Calculated properties

Formula & Symmetry & Method & Result \\
\hline
CuS$_3$Ta & Pnma, No. 62 & DFT-r2SCAN & unit cell volume (20 atoms) 425.8 Å³ \\
BaI$_4$V & P2/m, No. 10 & PET-OMat-S+D3(BJ) (machine-learned potential) & conventional cell volume (Z = 1) 236.7 Å³; volume per atom 39.45 Å³ \\